Formula	Space group	Functional	Unit cell volume (Z = 1) [Å³]	Volume per atom [Å³]
BiTeF	#156	SevenNet-l3i5+D3(BJ) (machine-learned potential)	73.96	24.65